IrCo2NiGa4 (R-3m, #166)
functional: DFT (r2SCAN)
conventional cell volume (hexagonal axes, Z = 3): 299.7 Å³
volume per atom: 12.49 Å³